Simulation summary

Hf4Ni4BiSb3 (Fmm2) by rVV10 → formation energy per atom -0.38 eV/atom
Sm(HCO2)3 (R3m) by r2SCAN → average QTAIM charge of Sm 2.35 e, average QTAIM charge of H 0.13 e, average QTAIM charge of C 1.68 e, average QTAIM charge of O -1.29 e
C11H18O3 (P21) by r²SCAN+rVV10 → hole eff. mass (14° from c) 5.6 m_e, hole effective mass at 14° from the a* axis 7.7 m_e, hole effective mass along the b axis 8.4 m_e
rhombohedral CuInO2 (01-12) on a tetragonal TlInSe2 (110) substrate by r²SCAN+rVV10 with HSE06 band edges → valence-band edge of CuInO2 above that of TlInSe2 -0.36 eV
Te2Se (P63mc), conduction-band electrons by HSE06 with spin–orbit coupling → Seebeck coefficient S at room temperature and doping concentration 1e+18 cm⁻³ -285 uV/K, Seebeck coefficient S at room temperature and doping concentration 1e+19 cm⁻³ -117 uV/K, Seebeck coefficient S at room temperature and doping concentration 1e+20 cm⁻³ -73 uV/K
C12H13NO3 (P21) by r²SCAN+rVV10 → formation energy per atom -0.27 eV/atom
Ba2GeO4 (P21/c), p-type carriers by r²SCAN with spin–orbit coupling → peak thermoelectric power factor per relaxation time at room temperature 5.7 ×10¹⁰ W/(m K² s)
BeInAlTe4 (I-4) by r2SCAN → bulk elastic modulus 36 GPa
W2MoGeC4 (P3m1), (11-20)-plane biaxial strain: +1% by PBEsol → density of states within about 0.2 eV of the Fermi energy 0.485 states/eV per atom, elastic strain energy 2.582 meV per atom, direction-averaged in-plane stress σ_ip (positive for tension) 3.507 GPa
(001) ordered Mg0.2Hg0.8Te surface (I-4m2) by r²SCAN+rVV10 (remark: may be polar) → surface energy γ 1.04 J m-2
La3Cd2 (I4/mmm) by PBEsol → lowest q = 0 optical phonon frequency ν_opt (minus sign if imaginary) 42.40 1/cm
ordered Cu3Ta0.5Nb0.5S4 (P-4m2), p-type carriers by r²SCAN with spin–orbit coupling → peak thermoelectric power factor per relaxation time at room temperature 15 ×10¹⁰ W/(m K² s), peak thermoelectric power factor per relaxation time at 600 K 34 ×10¹⁰ W/(m K² s), peak thermoelectric power factor per relaxation time at 900 K 43 ×10¹⁰ W/(m K² s)
Li4PbFeO6 (C2) by r²SCAN+U → shortest Fe–O distance 1.85 Å, shortest Li–O distance 2.00 Å, shortest Pb–O distance 2.12 Å
hemimorphite (Zn4Si2O7(OH)2·H2O), conduction-band electrons by r²SCAN with spin–orbit coupling → peak thermoelectric power factor per relaxation time at room temperature 2.7 ×10¹⁰ W/(m K² s), peak thermoelectric power factor per relaxation time at 600 K 7.6 ×10¹⁰ W/(m K² s), peak thermoelectric power factor per relaxation time at 900 K 14 ×10¹⁰ W/(m K² s)
Cu2MgIn2S5 (Cm) by r2SCAN (remark: signs depend on the cell's orientation) → piezoelectric constant e31 0.18 C m⁻², piezoelectric constant e32 -0.20 C m⁻², piezoelectric constant e33 0.01 C m⁻², piezoelectric constant e35 0.06 C m⁻²
ML α-In2Se3 (octahedral In down) in contact with graphite by r²SCAN+rVV10 with HSE06 band edges (remark: this method failed a lab check: a barrier's change between two contacts, against spectra) → n-SBH -0.10 eV, p-SBH 1.637 eV